First-principles data

Ti3MnIr2 in P4/mmm, tetragonal; r²SCAN; E_above_hull: 48 meV atom⁻¹; cohesive energy E_c: 5.98 eV/atom; D(E_F): 0.75 per eV per atom; unrenormalised electronic heat capacity coefficient: 10.62 mJ/(mol K²); density: 11.37 g/cm³; formation energy per atom including spin-orbit coupling: -0.723 eV/atom
Th3GeSe2 in Immm, orthorhombic; r2SCAN+rVV10; E_above_hull: 0.0 meV atom⁻¹; cohesive energy E_c: 6.28 eV/atom; D(E_F): 0.65 per eV per atom; unrenormalised electronic heat capacity coefficient: 9.12 mJ/(mol K²); density: 9.60 g/cm³; formation energy per atom including spin-orbit coupling: -1.521 eV/atom
NiRhIr6 in P4/mmm, tetragonal; r²SCAN; E_above_hull: 50 meV atom⁻¹; cohesive energy E_c: 6.57 eV/atom; D(E_F): 0.86 per eV per atom; unrenormalised electronic heat capacity coefficient: 16.24 mJ/(mol K²); density: 19.78 g/cm³; formation energy per atom including spin-orbit coupling: 0.018 eV/atom
BaMgZn2In2 in P-3m1, trigonal; r²SCAN; E_above_hull: 94 meV atom⁻¹; cohesive energy E_c: 2.23 eV/atom; D(E_F): 0.41 per eV per atom; unrenormalised electronic heat capacity coefficient: 5.76 mJ/(mol K²); density: 5.70 g/cm³
Gd2CuZnAs2O2 in P-4m2, tetragonal; r²SCAN; E_above_hull: 0.0 meV atom⁻¹; cohesive energy E_c: 5.04 eV/atom; D(E_F): 0.17 per eV per atom; unrenormalised electronic heat capacity coefficient: 3.28 mJ/(mol K²); density: 7.58 g/cm³
HfFe3P2 in C2/m, monoclinic; r²SCAN; E_above_hull: 37 meV atom⁻¹; cohesive energy E_c: 5.16 eV/atom; D(E_F): 0.37 per eV per atom; unrenormalised electronic heat capacity coefficient: 5.28 mJ/(mol K²); density: 9.02 g/cm³; formation energy per atom including spin-orbit coupling: -0.635 eV/atom
CaSc3Al8 in P3m1, trigonal; r²SCAN; E_above_hull: 37 meV atom⁻¹; cohesive energy E_c: 4.03 eV/atom; D(E_F): 0.63 per eV per atom; unrenormalised electronic heat capacity coefficient: 17.9 mJ/(mol K²); density: 2.89 g/cm³
Ag6In3Ga2 in P-1; r²SCAN; E_above_hull: 67 meV atom⁻¹; cohesive energy E_c: 2.71 eV/atom; D(E_F): 0.27 per eV per atom; unrenormalised electronic heat capacity coefficient: 6.9 mJ/(mol K²); density: 8.62 g/cm³
MnPd3Pt4 in C2/m; r²SCAN; E_above_hull: 26 meV atom⁻¹; cohesive energy E_c: 5.03 eV/atom; D(E_F): 1.36 per eV per atom; unrenormalised electronic heat capacity coefficient: 25.76 mJ/(mol K²); density: 15.97 g/cm³; formation energy per atom including spin-orbit coupling: -0.242 eV/atom
Na3Ce2ThTe6 in C2/m, monoclinic; r2SCAN+rVV10; E_above_hull: 15 meV atom⁻¹; cohesive energy E_c: 4.27 eV/atom; D(E_F): 0.72 per eV per atom; unrenormalised electronic heat capacity coefficient: 20.3 mJ/(mol K²); density: 5.63 g/cm³; formation energy per atom including spin-orbit coupling: -1.479 eV/atom
Zr2VPt in P4/mmm, tetragonal; r²SCAN; E_above_hull: 72 meV atom⁻¹; cohesive energy E_c: 6.00 eV/atom; D(E_F): 0.77 per eV per atom; unrenormalised electronic heat capacity coefficient: 7.28 mJ/(mol K²); density: 9.59 g/cm³; formation energy per atom including spin-orbit coupling: -0.562 eV/atom
SrAu2Te2 in P-3m1, trigonal; r2SCAN+rVV10; E_above_hull: 121 meV atom⁻¹; cohesive energy E_c: 3.64 eV/atom; D(E_F): 0.03 per eV per atom; unrenormalised electronic heat capacity coefficient: 0.40 mJ/(mol K²); density: 8.32 g/cm³; formation energy per atom including spin-orbit coupling: -0.715 eV/atom
MnPtSe4 in C2/m, monoclinic; r2SCAN+rVV10; E_above_hull: 26 meV atom⁻¹; cohesive energy E_c: 3.94 eV/atom; D(E_F): 0.13 per eV per atom; unrenormalised electronic heat capacity coefficient: 1.80 mJ/(mol K²); density: 7.37 g/cm³; formation energy per atom including spin-orbit coupling: -0.533 eV/atom
YAuZnGa2 in I-4m2, tetragonal; r²SCAN; E_above_hull: 5 meV atom⁻¹; cohesive energy E_c: 3.54 eV/atom; D(E_F): 0.33 per eV per atom; unrenormalised electronic heat capacity coefficient: 3.85 mJ/(mol K²); density: 8.73 g/cm³; formation energy per atom including spin-orbit coupling: -0.615 eV/atom
CeYC2Br2 in Cm, monoclinic; r2SCAN+rVV10; E_above_hull: 14 meV atom⁻¹; cohesive energy E_c: 5.79 eV/atom; D(E_F): 0.39 per eV per atom; unrenormalised electronic heat capacity coefficient: 5.52 mJ/(mol K²); density: 5.05 g/cm³
Mn7InN2 in P4/mmm, tetragonal; r²SCAN; E_above_hull: 1 meV atom⁻¹; cohesive energy E_c: 3.78 eV/atom; D(E_F): 0.53 per eV per atom; unrenormalised electronic heat capacity coefficient: 12.5 mJ/(mol K²); density: 6.72 g/cm³
ZrSnSb in P4/nmm, tetragonal; r²SCAN; E_above_hull: 2 meV atom⁻¹; cohesive energy E_c: 4.38 eV/atom; D(E_F): 0.37 per eV per atom; unrenormalised electronic heat capacity coefficient: 2.64 mJ/(mol K²); density: 7.65 g/cm³; formation energy per atom including spin-orbit coupling: -0.548 eV/atom
MgIr3Al2 in Cmmm, orthorhombic; r²SCAN; E_above_hull: 0.0 meV atom⁻¹; cohesive energy E_c: 5.94 eV/atom; D(E_F): 0.17 per eV per atom; unrenormalised electronic heat capacity coefficient: 2.34 mJ/(mol K²); density: 13.21 g/cm³; formation energy per atom including spin-orbit coupling: -0.865 eV/atom
Ca3PtAg2 in Cmmm, orthorhombic; r²SCAN; E_above_hull: 30 meV atom⁻¹; cohesive energy E_c: 3.47 eV/atom; D(E_F): 0.59 per eV per atom; unrenormalised electronic heat capacity coefficient: 8.34 mJ/(mol K²); density: 6.26 g/cm³; formation energy per atom including spin-orbit coupling: -0.502 eV/atom
Zr3Ti3CoSe2 in P-62m, hexagonal; r²SCAN; E_above_hull: 0.0 meV atom⁻¹; cohesive energy E_c: 5.34 eV/atom; D(E_F): 0.58 per eV per atom; unrenormalised electronic heat capacity coefficient: 12.24 mJ/(mol K²); density: 6.77 g/cm³
Ag3Au6Al in P21/m, monoclinic; r²SCAN; E_above_hull: 14 meV atom⁻¹; cohesive energy E_c: 3.41 eV/atom; D(E_F): 0.28 per eV per atom; unrenormalised electronic heat capacity coefficient: 6.5 mJ/(mol K²); density: 14.81 g/cm³; formation energy per atom including spin-orbit coupling: -0.139 eV/atom
Sc2PtZn in Fm-3m, cubic; r²SCAN; E_above_hull: 0.0 meV atom⁻¹; cohesive energy E_c: 4.69 eV/atom; D(E_F): 0.50 per eV per atom; unrenormalised electronic heat capacity coefficient: 4.72 mJ/(mol K²); density: 8.11 g/cm³; formation energy per atom including spin-orbit coupling: -0.887 eV/atom
Sr2CuPdO5 in Cmc21, orthorhombic; r²SCAN; E_above_hull: 100 meV atom⁻¹; cohesive energy E_c: 4.57 eV/atom; D(E_F): 0.12 per eV per atom; unrenormalised electronic heat capacity coefficient: 2.52 mJ/(mol K²); density: 6.02 g/cm³
PrCu2Si2 in I4/mmm, tetragonal; r²SCAN; E_above_hull: 0.0 meV atom⁻¹; D(E_F): 0.24 per eV per atom; unrenormalised electronic heat capacity coefficient: 2.85 mJ/(mol K²); density: 6.49 g/cm³; vs measured: Sommerfeld coefficient 225 mJ/(mol K²)
Ti2CO in I41/amd; r²SCAN; E_above_hull: 25 meV atom⁻¹; cohesive energy E_c: 6.89 eV/atom; D(E_F): 0.38 per eV per atom; unrenormalised electronic heat capacity coefficient: 3.52 mJ/(mol K²); density: 5.16 g/cm³
KCu2Se2 in I4/mmm, tetragonal; r²SCAN; E_above_hull: 0.0 meV atom⁻¹; cohesive energy E_c: 3.39 eV/atom; D(E_F): 0.52 per eV per atom; unrenormalised electronic heat capacity coefficient: 6.05 mJ/(mol K²); density: 5.02 g/cm³
Sc3CuAu2 in P4/mmm; r²SCAN; E_above_hull: 10 meV atom⁻¹; cohesive energy E_c: 4.46 eV/atom; D(E_F): 0.60 per eV per atom; unrenormalised electronic heat capacity coefficient: 8.46 mJ/(mol K²); density: 8.82 g/cm³; formation energy per atom including spin-orbit coupling: -0.684 eV/atom
La4Si2Sb in I-42d, tetragonal; r²SCAN; E_above_hull: 9 meV atom⁻¹; cohesive energy E_c: 4.89 eV/atom; D(E_F): 0.93 per eV per atom; unrenormalised electronic heat capacity coefficient: 15.33 mJ/(mol K²); density: 5.73 g/cm³; formation energy per atom including spin-orbit coupling: -0.953 eV/atom
Ca2Pd3Sb2 in C2/m, monoclinic; r²SCAN; E_above_hull: 91 meV atom⁻¹; cohesive energy E_c: 3.90 eV/atom; D(E_F): 0.41 per eV per atom; unrenormalised electronic heat capacity coefficient: 6.79 mJ/(mol K²); density: 7.01 g/cm³; formation energy per atom including spin-orbit coupling: -0.816 eV/atom
SrMg2In4 in I4/mmm, tetragonal; r²SCAN; E_above_hull: 62 meV atom⁻¹; cohesive energy E_c: 2.41 eV/atom; D(E_F): 0.41 per eV per atom; unrenormalised electronic heat capacity coefficient: 6.79 mJ/(mol K²); density: 5.44 g/cm³
delta-Ti3Hg; r²SCAN; E_above_hull: 35 meV atom⁻¹; cohesive energy E_c: 3.74 eV/atom; D(E_F): 0.60 per eV per atom; unrenormalised electronic heat capacity coefficient: 5.64 mJ/(mol K²); density: 7.94 g/cm³; formation energy per atom including spin-orbit coupling: -0.158 eV/atom
RhTi3S6 in R-3, rhombohedral; r²SCAN; E_above_hull: 0.0 meV atom⁻¹; cohesive energy E_c: 5.13 eV/atom; D(E_F): 0.52 per eV per atom; unrenormalised electronic heat capacity coefficient: 12.3 mJ/(mol K²); density: 4.22 g/cm³